r²SCAN gives scandium hafnium nitride (Sc₅HfN₄) in C2/m, monoclinic a unit cell volume of 279.6 Å³, a number of formula units Z of 2 and a volume per atom of 13.98 Å³. vdW-DF predicts that NbCo4Al in F-43m has a unit cell volume of 304.3 Å³ and a number of atoms in the cell of 24. PET-OMat-S (machine-learned potential) predicts that Ir4NiCu in P3m1 has a unit cell volume of 82.18 Å³, a number of formula units Z of 1 and a volume per atom of 13.70 Å³. MACE-MPA-0 (machine-learned potential) predicts that hcp K in P63/mmc has a unit cell volume of 154.9 Å³, a number of atoms in the cell of 2 and a volume per atom of 77.44 Å³.